First-principles data

[r2SCAN+rVV10] RuSbS (P21/c): net spin moment = 0.00 Bohr magnetons per atom